First-principles data

crystal & symmetry & case & functional & remark & result \\
\hline
brownmillerite barium indate & - & gap: G0W0, wavelength: 589, thickness: 500 & r²SCAN with independent particles and G0W0's gap, where absorption reaches 1 per μm & 0.80 eV above the gap & threshold energy hν for an absorption coefficient of 1 per micron 3.37 eV \\
NiPt$_{4}$ & I4/m, no. 87 & - & DFT (LDA) & - & average DOS within approximately ±0.4 eV of the Fermi level 1.649 states/eV per atom; spin polarization P close to the Fermi level -9.48 %; highest spin magnetic moment among all atomic sites 0.342 μB \\
AuMg$_{8}$ & I4/mmm, no. 139 & - & DFT-r2SCAN & - & worst-axis ρ$_{0λ}$ 12.7 ×10⁻¹⁶ Ω m² \\
ScMg2Cu & I4/mmm & - & DFT-r2SCAN & - & ε$_{2}$ at 0.5 eV excluding the intraband (Drude) term 75; ε$_{2}$ at 0.75 eV excluding the intraband (Drude) term 38; ε$_{2}$ at 1 eV excluding the intraband (Drude) term 28; ε$_{2}$ at 1.25 eV excluding the intraband (Drude) term 19; ε$_{2}$ at 1.5 eV excluding the intraband (Drude) term 17; ε$_{2}$ at 2 eV excluding the intraband (Drude) term 12 \\
film of ScNiSb (110) on Mg$_{3}$P$_{2}$ (110) & - & - & r²SCAN+rVV10 & - & work of interfacial separation 1.81 J/m2; shortest interatomic distance across the interface 2.33 angstrom; interface dipole Δ 0.758 eV \\
Cu$_{2}$Pt$_{3}$Fe$_{2}$ & Cmmm, no. 65 & - & r²SCAN + spin-orbit coupling & - & MAE per unit volume 5.19 MJ/m³; MCA energy 1.5 meV per magnetic atom; magnetic anisotropy field H$_{K}$ 15 T; magnetic hardness parameter 2.84; BH_max limit 161 kJ/m³; spin magnetisation 0.90 T \\
Ir$_{2}$Ti$_{6}$Ta$_{3}$Hf & R3m, no. 160 & - & MACE-MPA-0 (machine-learned potential) & - & shear sound speed (polycrystalline) 2.203 km/s; Debye temperature (elastic) 285.4 K \\
FeIr$_{4}$ & R-3m, no. 166 & - & PET-OMat-S (machine-learned potential) & - & V/N 14.1 Å³ per atom \\